compound; system; functional; transition level above valence band (-2/-3) [eV]; transition level below conduction band (-2/-3) [eV]
orthorhombic zinc silicon nitride; nitrogen antisite on the silicon site (N_Si); r2SCAN with HSE06 band edges; 4.65; 0.21